{"formula": "CuMgSnVO6", "sg": "P21/c", "xc": "r²SCAN+U", "conventional cell volume [Å³]": 468.8, "number of atoms in the cell": 40}
{"formula": "Cd2HgS3", "sg": "P63mc", "xc": "r2SCAN meta-GGA", "conventional cell volume (12 atoms) [Å³]": 307.4}
{"formula": "NbMoS3Se", "sg": "P3m1, no. 156", "xc": "PBE+D3(BJ)", "conventional cell volume [Å³]": 110.8, "number of formula units Z": 1, "volume per atom [Å³]": 18.47}
{"formula": "NbW2Ge2Si4", "sg": "Fmm2, no. 42", "xc": "vdW-DF3-opt1", "conventional cell volume [Å³]": 520.1, "number of formula units Z": 4}
{"formula": "YInGaN3", "sg": "C2/m", "xc": "PET-OMat-S (machine-learned potential)", "conventional cell volume [Å³]": 305.9, "number of atoms in the cell": 24}
{"formula": "CoWAs2", "sg": "P63/mmc, no. 194", "xc": "MACE-MPA-0 (machine-learned potential)", "conventional cell volume (Z = 2) [Å³]": 120.2}
{"formula": "BaSe", "sg": "Pm-3m", "xc": "r2SCAN meta-GGA", "conventional cell volume (2 atoms) [Å³]": 62.95, "volume per atom [Å³]": 31.48}
{"formula": "Sc2SeTe2", "sg": "R-3m, no. 166", "xc": "DFT-LDA", "conventional cell volume (hexagonal axes, 15 atoms) [Å³]": 374.1}
{"formula": "Y3GeS2", "sg": "P-3m1, no. 164", "xc": "HSE06 hybrid DFT", "conventional cell volume [Å³]": 136.0, "number of atoms in the cell": 6, "volume per atom [Å³]": 22.67}
{"formula": "Ti2Ta2Nb2C3", "sg": "C2/m, no. 12", "xc": "rev-vdW-DF2", "conventional cell volume (18 atoms) [Å³]": 246.3}
{"formula": "Cd4Sn3S7", "sg": "Imm2, no. 44", "xc": "r2SCAN meta-GGA", "conventional cell volume (28 atoms) [Å³]": 620.6, "volume per atom [Å³]": 22.16}
{"formula": "Sc4Pt4BiSb3", "sg": "P-43m, no. 215", "xc": "PET-OMAD-S (machine-learned potential)", "conventional cell volume (12 atoms) [Å³]": 255.3, "volume per atom [Å³]": 21.27}